Computed values

Crystal, Symmetry, System, Functional, Remark, Result
ZrRuI6, "P31m, No. 157", at a temperature of 300 K, r2SCAN+rVV10, -, intragrain lattice thermal conductivity along a for a grain size of 100 nm 0.40 W m⁻¹ K⁻¹; b-axis κ_ph within one 100 nm crystallite 0.40 W m⁻¹ K⁻¹; c-axis lattice thermal conductivity of a single 100 nm grain 2.5 W m⁻¹ K⁻¹
La2FeGaO6, "P2_1/c, No. 14", at a temperature of 300 K, r2SCAN+U, -, intragrain lattice thermal conductivity along a for a grain size of 100 nm 3.4 W m⁻¹ K⁻¹; b-axis κ_ph within one 100 nm crystallite 3.1 W m⁻¹ K⁻¹; c-axis lattice thermal conductivity of a single 100 nm grain 3.1 W m⁻¹ K⁻¹
Sr2LaPtO6, "P2_1/c, No. 14", at a temperature of 600 K, DFT (r2SCAN), -, intragrain lattice thermal conductivity along a for a grain size of 100 nm 1.2 W m⁻¹ K⁻¹; b-axis κ_ph within one 100 nm crystallite 1.2 W m⁻¹ K⁻¹; c-axis lattice thermal conductivity of a single 100 nm grain 1.2 W m⁻¹ K⁻¹
Ag2ZnSnTeS3, "Cm, No. 8", at a temperature of 300 K, r2SCAN+rVV10, -, intragrain lattice thermal conductivity along a for a grain size of 100 nm 0.71 W m⁻¹ K⁻¹; b-axis κ_ph within one 100 nm crystallite 0.83 W m⁻¹ K⁻¹; c-axis lattice thermal conductivity of a single 100 nm grain 0.54 W m⁻¹ K⁻¹
ZnIn2Se3S, "P1, No. 1", at a temperature of 600 K, r2SCAN+rVV10, -, intragrain lattice thermal conductivity along a for a grain size of 100 nm 1.6 W m⁻¹ K⁻¹; b-axis κ_ph within one 100 nm crystallite 1.6 W m⁻¹ K⁻¹; c-axis lattice thermal conductivity of a single 100 nm grain 1.7 W m⁻¹ K⁻¹
ZnIn2Te2S2, "P1, No. 1", at a temperature of 600 K, r2SCAN+rVV10, -, intragrain lattice thermal conductivity along a for a grain size of 100 nm 1.3 W m⁻¹ K⁻¹; b-axis κ_ph within one 100 nm crystallite 1.6 W m⁻¹ K⁻¹; c-axis lattice thermal conductivity of a single 100 nm grain 1.8 W m⁻¹ K⁻¹
BaSnS3, Pnma, at 300 K, r2SCAN+rVV10, -, intragrain lattice thermal conductivity along a for a grain size of 100 nm 1.5 W m⁻¹ K⁻¹; b-axis κ_ph within one 100 nm crystallite 2.8 W m⁻¹ K⁻¹; c-axis lattice thermal conductivity of a single 100 nm grain 1.4 W m⁻¹ K⁻¹
GaSiTe, "R-3m, No. 166", at a temperature of 600 K, r2SCAN+rVV10, -, intragrain lattice thermal conductivity along a for a grain size of 100 nm 8.9 W m⁻¹ K⁻¹; b-axis κ_ph within one 100 nm crystallite 8.9 W m⁻¹ K⁻¹; c-axis lattice thermal conductivity of a single 100 nm grain 0.60 W m⁻¹ K⁻¹
Sr3MnN3, "Cmcm, No. 63", at a temperature of 600 K, DFT (r2SCAN), -, intragrain lattice thermal conductivity along a for a grain size of 100 nm 1.5 W m⁻¹ K⁻¹; b-axis κ_ph within one 100 nm crystallite 1.5 W m⁻¹ K⁻¹; c-axis lattice thermal conductivity of a single 100 nm grain 1.7 W m⁻¹ K⁻¹
CdVO3, Pnma, at 300 K, r2SCAN+U, -, intragrain lattice thermal conductivity along a for a grain size of 100 nm 1.7 W m⁻¹ K⁻¹; b-axis κ_ph within one 100 nm crystallite 4.0 W m⁻¹ K⁻¹; c-axis lattice thermal conductivity of a single 100 nm grain 1.9 W m⁻¹ K⁻¹
Y4AgBiS8, "R3m, No. 160", at a temperature of 600 K, r2SCAN+rVV10, -, intragrain lattice thermal conductivity along a for a grain size of 100 nm 0.77 W m⁻¹ K⁻¹; b-axis κ_ph within one 100 nm crystallite 0.77 W m⁻¹ K⁻¹; c-axis lattice thermal conductivity of a single 100 nm grain 0.73 W m⁻¹ K⁻¹
Sr3GaP3, Cmce, at 300 K, r2SCAN+rVV10, -, intragrain lattice thermal conductivity along a for a grain size of 100 nm 1.4 W m⁻¹ K⁻¹; b-axis κ_ph within one 100 nm crystallite 1.6 W m⁻¹ K⁻¹; c-axis lattice thermal conductivity of a single 100 nm grain 1.6 W m⁻¹ K⁻¹
RhSbP, P21/c, at 600 K, DFT (r2SCAN), -, intragrain lattice thermal conductivity along a for a grain size of 100 nm 6.1 W m⁻¹ K⁻¹; b-axis κ_ph within one 100 nm crystallite 7.0 W m⁻¹ K⁻¹; c-axis lattice thermal conductivity of a single 100 nm grain 6.3 W m⁻¹ K⁻¹
CsTmCoS3, Cmcm, at 600 K, r2SCAN+rVV10, -, intragrain lattice thermal conductivity along a for a grain size of 100 nm 1.7 W m⁻¹ K⁻¹; b-axis κ_ph within one 100 nm crystallite 0.38 W m⁻¹ K⁻¹; c-axis lattice thermal conductivity of a single 100 nm grain 1.1 W m⁻¹ K⁻¹
Mg2V2O7, C2/c, at 600 K, DFT (r2SCAN), -, intragrain lattice thermal conductivity along a for a grain size of 100 nm 1.7 W m⁻¹ K⁻¹; b-axis κ_ph within one 100 nm crystallite 1.7 W m⁻¹ K⁻¹; c-axis lattice thermal conductivity of a single 100 nm grain 2.2 W m⁻¹ K⁻¹
GaAl4Sb5, "Imm2, No. 44", at a temperature of 300 K, r2SCAN+rVV10, -, intragrain lattice thermal conductivity along a for a grain size of 100 nm 12 W m⁻¹ K⁻¹; b-axis κ_ph within one 100 nm crystallite 7.0 W m⁻¹ K⁻¹; c-axis lattice thermal conductivity of a single 100 nm grain 9.2 W m⁻¹ K⁻¹
Sr3AcMn2O8, Amm2, at 300 K, r2SCAN+U, "metallic, and in good metals electrons carry most of the heat; the lattice part leaves out scattering by electrons, so may be too high", intragrain lattice thermal conductivity along a for a grain size of 100 nm 3.5 W m⁻¹ K⁻¹; b-axis κ_ph within one 100 nm crystallite 3.6 W m⁻¹ K⁻¹; c-axis lattice thermal conductivity of a single 100 nm grain 2.5 W m⁻¹ K⁻¹
WMo3Se4S4, "P3m1, No. 156", at a temperature of 600 K, r2SCAN+rVV10, -, intragrain lattice thermal conductivity along a for a grain size of 100 nm 20 W m⁻¹ K⁻¹; b-axis κ_ph within one 100 nm crystallite 20 W m⁻¹ K⁻¹; c-axis lattice thermal conductivity of a single 100 nm grain 0.24 W m⁻¹ K⁻¹
HfTi2Pt4Sb4, "I-42m, No. 121", at a temperature of 300 K, DFT (r2SCAN), -, intragrain lattice thermal conductivity along a for a grain size of 100 nm 4.7 W m⁻¹ K⁻¹; b-axis κ_ph within one 100 nm crystallite 4.7 W m⁻¹ K⁻¹; c-axis lattice thermal conductivity of a single 100 nm grain 4.2 W m⁻¹ K⁻¹
Sr6Co5O15, C2, at 300 K, r2SCAN+U, -, intragrain lattice thermal conductivity along a for a grain size of 100 nm 3.5 W m⁻¹ K⁻¹; b-axis κ_ph within one 100 nm crystallite 1.2 W m⁻¹ K⁻¹; c-axis lattice thermal conductivity of a single 100 nm grain 2.5 W m⁻¹ K⁻¹
Y2Ti4O11, "C2/c, No. 15", at a temperature of 600 K, DFT (r2SCAN), -, intragrain lattice thermal conductivity along a for a grain size of 100 nm 1.4 W m⁻¹ K⁻¹; b-axis κ_ph within one 100 nm crystallite 2.0 W m⁻¹ K⁻¹; c-axis lattice thermal conductivity of a single 100 nm grain 1.8 W m⁻¹ K⁻¹
BaInP, "Pnma, No. 62", at a temperature of 300 K, r2SCAN+rVV10, -, intragrain lattice thermal conductivity along a for a grain size of 100 nm 1.7 W m⁻¹ K⁻¹; b-axis κ_ph within one 100 nm crystallite 2.5 W m⁻¹ K⁻¹; c-axis lattice thermal conductivity of a single 100 nm grain 1.9 W m⁻¹ K⁻¹
V2O2(CN2), "P-3m1, No. 164", at a temperature of 600 K, DFT (r2SCAN), -, intragrain lattice thermal conductivity along a for a grain size of 100 nm 4.3 W m⁻¹ K⁻¹; b-axis κ_ph within one 100 nm crystallite 4.3 W m⁻¹ K⁻¹; c-axis lattice thermal conductivity of a single 100 nm grain 3.7 W m⁻¹ K⁻¹
YCoTeO6, P-31c, at 600 K, r2SCAN+U, -, intragrain lattice thermal conductivity along a for a grain size of 100 nm 5.6 W m⁻¹ K⁻¹; b-axis κ_ph within one 100 nm crystallite 5.6 W m⁻¹ K⁻¹; c-axis lattice thermal conductivity of a single 100 nm grain 3.8 W m⁻¹ K⁻¹
BaV3O8, P-1, at 600 K, r2SCAN+U, -, intragrain lattice thermal conductivity along a for a grain size of 100 nm 1.8 W m⁻¹ K⁻¹; b-axis κ_ph within one 100 nm crystallite 1.7 W m⁻¹ K⁻¹; c-axis lattice thermal conductivity of a single 100 nm grain 1.1 W m⁻¹ K⁻¹
Ni(VO)2(PO4)2·4H2O, "I4/m, No. 87", at a temperature of 300 K, r2SCAN+U, -, c-axis lattice thermal conductivity of a single 100 nm grain 3.1 W m⁻¹ K⁻¹
BiGaCr2S6, P21/m, at 600 K, DFT (r2SCAN), -, intragrain lattice thermal conductivity along a for a grain size of 100 nm 0.78 W m⁻¹ K⁻¹; b-axis κ_ph within one 100 nm crystallite 5.5 W m⁻¹ K⁻¹; c-axis lattice thermal conductivity of a single 100 nm grain 1.1 W m⁻¹ K⁻¹
CdGa4As4S, "R3m, No. 160", at a temperature of 600 K, DFT (r2SCAN), -, intragrain lattice thermal conductivity along a for a grain size of 100 nm 5.5 W m⁻¹ K⁻¹; b-axis κ_ph within one 100 nm crystallite 5.5 W m⁻¹ K⁻¹; c-axis lattice thermal conductivity of a single 100 nm grain 1.9 W m⁻¹ K⁻¹
CdPtF6, "R-3, No. 148", at a temperature of 300 K, DFT (r2SCAN), -, intragrain lattice thermal conductivity along a for a grain size of 100 nm 2.0 W m⁻¹ K⁻¹; b-axis κ_ph within one 100 nm crystallite 2.0 W m⁻¹ K⁻¹; c-axis lattice thermal conductivity of a single 100 nm grain 2.9 W m⁻¹ K⁻¹
HfTi2Ni3PdAs4, Pm, at 300 K, DFT (r2SCAN), "metallic, and in good metals electrons carry most of the heat; the lattice part leaves out scattering by electrons, so may be too high", intragrain lattice thermal conductivity along a for a grain size of 100 nm 2.0 W m⁻¹ K⁻¹; b-axis κ_ph within one 100 nm crystallite 3.3 W m⁻¹ K⁻¹; c-axis lattice thermal conductivity of a single 100 nm grain 2.7 W m⁻¹ K⁻¹
Ba2ZnGe2O7, "P-42_1m, No. 113", at a temperature of 600 K, DFT (r2SCAN), -, intragrain lattice thermal conductivity along a for a grain size of 100 nm 1.2 W m⁻¹ K⁻¹; b-axis κ_ph within one 100 nm crystallite 1.2 W m⁻¹ K⁻¹; c-axis lattice thermal conductivity of a single 100 nm grain 0.98 W m⁻¹ K⁻¹
Ca2GaRhO5, "Cmc2_1, No. 36", at a temperature of 300 K, DFT (r2SCAN), -, intragrain lattice thermal conductivity along a for a grain size of 100 nm 10 W m⁻¹ K⁻¹; b-axis κ_ph within one 100 nm crystallite 2.8 W m⁻¹ K⁻¹; c-axis lattice thermal conductivity of a single 100 nm grain 2.7 W m⁻¹ K⁻¹